DFT results

| compound | symmetry | method | result |
|---|---|---|---|
| monoclinic Na2PmSmS4 | No. 10 | r2SCAN meta-GGA | electron effective mass mn* (density of states) 1.2 m_e; effective density of states in the conduction band at room temperature 3.2e+19 per cm³; splitting between the lowest and second-lowest conduction bands 0.01 eV; effective hole mass 1.4 m_e; density-of-states mass md* for holes 4.2 m_e; valence band effective density of states Nv at room temperature 2.2e+20 per cm³ |
| trigonal RbHgSbCl6 | No. 149 | r2SCAN+rVV10 | electron effective mass mn* (density of states) 1.0 m_e; effective density of states in the conduction band at room temperature 2.7e+19 per cm³; splitting between the lowest and second-lowest conduction bands 1.14 eV; effective hole mass 11 m_e; density-of-states mass md* for holes 15 m_e; valence band effective density of states Nv at room temperature 1.5e+21 per cm³ |
| rhombohedral RbTl2AlF6 | No. 166 | r2SCAN meta-GGA | electron effective mass mn* (density of states) 1.3 m_e; effective density of states in the conduction band at room temperature 3.7e+19 per cm³; splitting between the lowest and second-lowest conduction bands 0.65 eV; effective hole mass 1.8 m_e; density-of-states mass md* for holes 9.9 m_e; valence band effective density of states Nv at room temperature 7.8e+20 per cm³ |
| monoclinic K2OsBr4Cl2 | No. 12 | r2SCAN+rVV10 | electron effective mass mn* (density of states) 9.6 m_e; effective density of states in the conduction band at room temperature 7.4e+20 per cm³; energy distance to the next-lowest conduction band with the same spin orientation 0.00 eV; effective hole mass 2.1 m_e; density-of-states mass md* for holes 3.4 m_e; valence band effective density of states Nv at room temperature 1.5e+20 per cm³ |
| triclinic TlInAs2O7 | No. 2 | r2SCAN meta-GGA | electron effective mass mn* (density of states) 3.1 m_e; effective density of states in the conduction band at room temperature 1.4e+20 per cm³; splitting between the lowest and second-lowest conduction bands 0.23 eV; effective hole mass 9.9 m_e; density-of-states mass md* for holes 10 m_e; valence band effective density of states Nv at room temperature 8e+20 per cm³ |
| triclinic C15H13N3 | No. 2 | r2SCAN+rVV10 | electron effective mass mn* (density of states) 7.2 m_e; effective density of states in the conduction band at room temperature 4.8e+20 per cm³; splitting between the lowest and second-lowest conduction bands 0.01 eV; effective hole mass 36 m_e; density-of-states mass md* for holes 18 m_e; valence band effective density of states Nv at room temperature 1.9e+21 per cm³ |
| C12H8CuMo3N4O11 | P-1 | r2SCAN+rVV10 | electron effective mass mn* (density of states) 18 m_e; effective density of states in the conduction band at room temperature 1.8e+21 per cm³; energy distance to the next-lowest conduction band with the same spin orientation 0.81 eV; effective mass of holes within the layers 49 m_e; density-of-states mass md* for holes 14 m_e; valence band effective density of states Nv at room temperature 1.3e+21 per cm³ |
| Mn2O3 | C2/c | r2SCAN+U | electron effective mass mn* (density of states) 4.9 m_e; effective density of states in the conduction band at room temperature 2.7e+20 per cm³; energy distance to the next-lowest conduction band with the same spin orientation 0.65 eV; effective hole mass 5.1 m_e; density-of-states mass md* for holes 7.4 m_e; valence band effective density of states Nv at room temperature 5e+20 per cm³ |
| Mn5Sn(PO4)6 | P1 | r2SCAN+U | electron effective mass mn* (density of states) 2.5 m_e; effective density of states in the conduction band at room temperature 9.7e+19 per cm³; energy distance to the next-lowest conduction band with the same spin orientation 0.09 eV; energy separation to the opposite-spin conduction band minimum 0.45 eV; effective hole mass 2.9 m_e; density-of-states mass md* for holes 2.0 m_e |
| Cs3Ga4Al5 | I-4m2 | r2SCAN meta-GGA | electron effective mass mn* (density of states) 0.40 m_e; effective density of states in the conduction band at room temperature 6.4e+18 per cm³; splitting between the lowest and second-lowest conduction bands 1.22 eV; effective hole mass 0.34 m_e; density-of-states mass md* for holes 1.3 m_e; valence band effective density of states Nv at room temperature 3.9e+19 per cm³ |
| tetragonal CsK2AgO2 | No. 139 | r2SCAN+rVV10 | electron effective mass mn* (density of states) 3.4 m_e; effective density of states in the conduction band at room temperature 1.6e+20 per cm³; splitting between the lowest and second-lowest conduction bands 1.45 eV; effective hole mass 3.4 m_e; density-of-states mass md* for holes 5.9 m_e; valence band effective density of states Nv at room temperature 3.6e+20 per cm³ |
| monoclinic SrCu2(TeO3)2Cl2 | No. 4 | r2SCAN meta-GGA | electron effective mass mn* (density of states) 3.7 m_e; effective density of states in the conduction band at room temperature 1.8e+20 per cm³; energy distance to the next-lowest conduction band with the same spin orientation 0.04 eV; energy separation to the opposite-spin conduction band minimum 0.27 eV; effective hole mass 8.7 m_e; density-of-states mass md* for holes 5.0 m_e |
| monoclinic K2BaPuO4 | No. 10 | r2SCAN meta-GGA | electron effective mass mn* (density of states) 2.2 m_e; effective density of states in the conduction band at room temperature 8.2e+19 per cm³; energy distance to the next-lowest conduction band with the same spin orientation 0.16 eV; effective hole mass 20 m_e; density-of-states mass md* for holes 12 m_e; valence band effective density of states Nv at room temperature 1e+21 per cm³ |
| MgCr2O6 | C2/m | r2SCAN+U | electron effective mass mn* (density of states) 14 m_e; effective density of states in the conduction band at room temperature 1.3e+21 per cm³; energy distance to the next-lowest conduction band with the same spin orientation 0.01 eV; effective hole mass 3.8 m_e; density-of-states mass md* for holes 4.8 m_e; valence band effective density of states Nv at room temperature 2.6e+20 per cm³ |
| triclinic Co2MnPaO6 | No. 1 | r2SCAN+U | electron effective mass mn* (density of states) 5.3 m_e; effective density of states in the conduction band at room temperature 3.1e+20 per cm³; energy distance to the next-lowest conduction band with the same spin orientation 0.99 eV; energy separation to the opposite-spin conduction band minimum 1.06 eV; effective hole mass 2.0 m_e; density-of-states mass md* for holes 1.3 m_e |
| C13H16N2O9 | P21 | r2SCAN+rVV10 | electron effective mass mn* (density of states) 19 m_e; effective density of states in the conduction band at room temperature 2.2e+21 per cm³; splitting between the lowest and second-lowest conduction bands 0.00 eV; effective hole mass 49 m_e; density-of-states mass md* for holes 17 m_e; valence band effective density of states Nv at room temperature 1.8e+21 per cm³ |
| rhombohedral NpHICl | No. 160 | r2SCAN+rVV10 | electron effective mass mn* (density of states) 16 m_e; effective density of states in the conduction band at room temperature 1.6e+21 per cm³; energy distance to the next-lowest conduction band with the same spin orientation 0.00 eV; density-of-states mass md* for holes 36 m_e; valence band effective density of states Nv at room temperature 5.4e+21 per cm³; separation of the two highest valence bands in the VBM spin channel 0.00 eV |
| HgS2O7 | P21/c | r2SCAN meta-GGA | electron effective mass mn* (density of states) 1.0 m_e; effective density of states in the conduction band at room temperature 2.5e+19 per cm³; splitting between the lowest and second-lowest conduction bands 0.17 eV; effective hole mass 4.7 m_e; density-of-states mass md* for holes 6.5 m_e; valence band effective density of states Nv at room temperature 4.2e+20 per cm³ |
| cubic AlTi4Te8 | No. 216 | r2SCAN+rVV10 | electron effective mass mn* (density of states) 0.85 m_e; effective density of states in the conduction band at room temperature 2e+19 per cm³; energy distance to the next-lowest conduction band with the same spin orientation 0.16 eV; effective hole mass 10 m_e; density-of-states mass md* for holes 15 m_e; valence band effective density of states Nv at room temperature 1.5e+21 per cm³ |
| HoAgSe2 | I41md | r2SCAN meta-GGA | electron effective mass mn* (density of states) 0.23 m_e; effective density of states in the conduction band at room temperature 2.8e+18 per cm³; splitting between the lowest and second-lowest conduction bands 0.24 eV; effective hole mass 0.49 m_e; density-of-states mass md* for holes 1.6 m_e; valence band effective density of states Nv at room temperature 5.2e+19 per cm³ |
| C10H20Br2GeS4 | P2/c | r2SCAN+rVV10 | electron effective mass mn* (density of states) 1.3 m_e; effective density of states in the conduction band at room temperature 3.9e+19 per cm³; splitting between the lowest and second-lowest conduction bands 0.00 eV; effective hole mass 2.0 m_e; density-of-states mass md* for holes 2.3 m_e; valence band effective density of states Nv at room temperature 8.8e+19 per cm³ |
| orthorhombic RuBr3 | No. 59 | r2SCAN+rVV10 | electron effective mass mn* (density of states) 4.3 m_e; effective density of states in the conduction band at room temperature 2.2e+20 per cm³; splitting between the lowest and second-lowest conduction bands 0.00 eV; effective hole mass 4.3 m_e; density-of-states mass md* for holes 9.6 m_e; valence band effective density of states Nv at room temperature 7.4e+20 per cm³ |
| triclinic Sn(PO4)(OH) | No. 2 | r2SCAN meta-GGA | electron effective mass mn* (density of states) 0.54 m_e; effective density of states in the conduction band at room temperature 1e+19 per cm³; splitting between the lowest and second-lowest conduction bands 2.13 eV; effective hole mass 3.3 m_e; density-of-states mass md* for holes 3.4 m_e; valence band effective density of states Nv at room temperature 1.5e+20 per cm³ |
| orthorhombic UTiNb2O10 | No. 70 | r2SCAN meta-GGA | electron effective mass mn* (density of states) 39 m_e; effective density of states in the conduction band at room temperature 6.1e+21 per cm³; splitting between the lowest and second-lowest conduction bands 0.00 eV; effective hole mass 5.5 m_e; density-of-states mass md* for holes 7.0 m_e; valence band effective density of states Nv at room temperature 4.6e+20 per cm³ |